Computed values

SevenNet-0 (machine-learned potential) run on Ba₂HfTaO₆ (space group Fm3̄m) finished: energy of formation = -3.14 eV/atom
r2SCAN run on Mg₂InAl (space group I4/mmm) finished: interband ε2 (0.5 eV) = 8.2, interband ε2 (0.75 eV) = 8.7, interband ε2 (1 eV) = 8.0, interband ε2 (1.25 eV) = 17, interband ε2 (1.5 eV) = 40, interband ε2 (2 eV) = 32
r2SCAN run on La₃NiAl₄ (space group Pmmn) finished: nearest neighbours (Ni–Al) = 2.55 Å, nearest neighbours (La–Ni) = 2.69 Å
r2SCAN run on AlTa3S6 (space group P63/mcm) finished: elastic constant (C11) = 240 GPa, elastic constant (C12) = 65.4 GPa, elastic constant (C13) = 54.4 GPa, elastic constant (C33) = 163 GPa, elastic constant (C44) = 63.8 GPa
HSE06 run on BeAlSiO4(OH) (space group P21/c) finished: calculated least direct gap = 7.67 eV, calculated band gap with spin-orbit coupling = 7.52 eV
HSE06 + spin-orbit coupling run on Tl₃VS₄ (space group I4̄3m), negative charge carriers (e⁻) finished: highest power factor over relaxation time (300 K) = 23 ×10¹⁰ W/(m K² s), highest power factor over relaxation time (600 K) = 37 ×10¹⁰ W/(m K² s), highest power factor over relaxation time (900 K) = 45 ×10¹⁰ W/(m K² s)
r²SCAN+U run on V₂₅O₃₂ (space group P1) finished: calculated band gap = 0.25 eV
MACE-MPA-0 (machine-learned potential) run on Mg₂Cd₂ZnS₅ (space group R3m) finished: elastic constant C44 = 28.10 GPa, Poisson's ratio (Hill average) = 0.343, longitudinal speed of sound in a polycrystal = 4.891 km/s, transverse speed of sound in a polycrystal = 2.390 km/s, elastic Debye temperature = 300.5 K